DFT results

Sn3GeO8 (space group P-4m2), at 10 GPa by LDA -> mean high-frequency relative permittivity 3.796, long-wavelength refractive index n∞ averaged over polarisation directions 1.948, birefringence n∥ − n⊥ relative to the optic axis 0.015
RbKPtC2 (space group P3m1, no. 156) by r²SCAN+D3(BJ) (remark: doubtful) -> mean high-frequency relative permittivity 6.666, long-wavelength refractive index n∞ averaged over polarisation directions 2.582
HgPb2I4 (space group C2/m) by r²SCAN -> mean high-frequency relative permittivity 4.424, long-wavelength refractive index n∞ averaged over polarisation directions 2.103
Sb2ZrO5 (space group Cmc21, no. 36) by r²SCAN+D3(BJ) -> mean high-frequency relative permittivity 4.788, long-wavelength refractive index n∞ averaged over polarisation directions 2.188
Tl2SBr5Cl (space group I4mm, no. 107) by LDA -> mean high-frequency relative permittivity 7.667, long-wavelength refractive index n∞ averaged over polarisation directions 2.769
CdIn2SnO6 (space group R3), +3% uniaxial strain along [1-100], other dimensions held by PBEsol (remark: doubtful) -> mean high-frequency relative permittivity 5.376, long-wavelength refractive index n∞ averaged over polarisation directions 2.319
Sr2HgF6 (space group Immm, no. 71) by r²SCAN -> mean high-frequency relative permittivity 2.490, long-wavelength refractive index n∞ averaged over polarisation directions 1.578
CaGa2S4 (space group Cccm, no. 66) by PBEsol -> mean high-frequency relative permittivity 6.018, long-wavelength refractive index n∞ averaged over polarisation directions 2.453